DFT results

K2NaI3 (C2/m, monoclinic) was studied in PBEsol, where its conventional cell volume (Z = 2) equals 472.5 Å³.

GaCoMn (P3m1, trigonal) was studied in r2SCAN, where its conventional cell volume equals 73.98 Å³ and its number of formula units Z equals 2.

VP2 (C2/m, monoclinic) was studied in PBEsol, where its conventional cell volume equals 158.9 Å³ and its number of atoms in the cell equals 12.

NaFe2O3 (P-3m1) was studied in r²SCAN+rVV10, where its conventional cell volume (6 atoms) equals 61.14 Å³.

Within PBEsol, VAg3Sc3Se8 (R-3m, rhombohedral) is found to have a conventional cell volume (hexagonal axes, Z = 3) of 977.8 Å³.

VSrLiO4 (P63, hexagonal) was studied in r²SCAN+rVV10, where its conventional cell volume (Z = 2) equals 197.1 Å³ and its volume per atom equals 14.08 Å³.

Within SevenNet-0 (machine-learned potential), Cd3ZnSe4O12 (P-1, triclinic) is found to have a conventional cell volume of 276.7 Å³ and a number of atoms in the cell of 20.

Within PBEsol, Pt6Ni2Sr4Si7Ge (I-42m, tetragonal) is found to have a conventional cell volume of 707.1 Å³, a number of formula units Z of 2 and a volume per atom of 17.68 Å³.

Within r²SCAN+rVV10, SnS2 (Pa-3) is found to have a conventional cell volume of 309.2 Å³ and a number of formula units Z of 4.

NaSr2Ta5O10 (P21/m) was studied in r2SCAN, where its conventional cell volume (Z = 2) equals 463.3 Å³.

LaBiAl2O6 (I4mm) was studied in OFR2, where its conventional cell volume equals 217.3 Å³, its number of formula units Z equals 2 and its volume per atom equals 10.86 Å³.

InPdGd (P-62m, hexagonal) was studied in PBEsol, where its conventional cell volume equals 193.8 Å³, its number of atoms in the cell equals 9 and its volume per atom equals 21.53 Å³.

Within PET-OMat-S (machine-learned potential), TaRb2F4 (Fmmm, orthorhombic) is found to have a conventional cell volume of 553.7 Å³ and a number of atoms in the cell of 28.

Within PET-OMat-S (machine-learned potential), Li2InAlSe4 (I-4) is found to have a conventional cell volume of 405.5 Å³ and a number of formula units Z of 2.

Within LDA, rock-salt AgCl (Fm-3m, cubic) is found to have a conventional cell volume of 153.5 Å³ and a number of atoms in the cell of 8.

Within LAK, orthorhombic Sr2Si is found to have a conventional cell volume (Z = 4) of 402.7 Å³ and a volume per atom of 33.56 Å³.

Within GFN1-xTB (tight binding), AlGa2As3 (C2221, orthorhombic) is found to have a conventional cell volume of 556.9 Å³ and a number of atoms in the cell of 24.

Within r²SCAN+rVV10, NiLa6Cl11 (C2/m, monoclinic) is found to have a conventional cell volume (Z = 2) of 986.4 Å³.

Within r²SCAN+rVV10, MnAgTlTe2 (I-4m2, tetragonal) is found to have a conventional cell volume (Z = 2) of 282.3 Å³.

Within r²SCAN+rVV10, Hg2Rb2Te2S (C2/m, monoclinic) is found to have a conventional cell volume (14 atoms) of 485.4 Å³.

TaCuBaS4 (P21/m, monoclinic) was studied in r²SCAN+rVV10, where its conventional cell volume equals 342.3 Å³ and its number of atoms in the cell equals 14.

Mn2BaP2 (I4/mmm, tetragonal) was studied in PET-OMat-S (machine-learned potential), where its conventional cell volume equals 186.2 Å³ and its number of formula units Z equals 2.

Within PBEsol, Zn5HgO6 (C2/m) is found to have a conventional cell volume (24 atoms) of 251.8 Å³.

Sn2AlMgBa (I-4m2, tetragonal) was studied in PET-MAD-S 1.6 (machine-learned potential), where its conventional cell volume equals 283.3 Å³ and its number of formula units Z equals 2.